Computed values

We ran r2SCAN meta-GGA on Ra₃WN₄ (radium tungsten nitride) (Pbca) and found that its volume of the conventional unit cell (64 atoms) is 1493 Å³.

When K2AgYb3S6 (C2/m) is calculated with r2SCAN meta-GGA (remark: doubtful), the volume of the conventional unit cell is 569.1 Å³, the number of formula units Z is 2 and the volume per atom is 23.71 Å³.